Computed values

## HgSb4Te7 [P-3m1], (0001) surface
the study of adsorption in HSE06 (starting from r2SCAN+D4's structures) results
remark: on one of two sides that nearly tie
adsorption energy of CO by HSE06: 0.00 eV

## RbErS2 [R-3m], (10-14)-oriented surface
the study of adsorption in HSE06 (starting from r2SCAN+rVV10's structures) results
adsorption energy of CO by HSE06: -0.36 eV